First-principles data

Formula, Space group, Theory, Average volume per atom [A^3/atom]
intermetallic LiZrPtIn, F4̄3m, MACE-MPA-0 (machine-learned potential), 17.4
Mn₂GeCl₆, C2/m, rVV10, 23.9
Zn2OS, I-42d, HISS, 15.2
cesium selenide (Cs₂Se), Fdd2, DFT (PBEsol), 45.7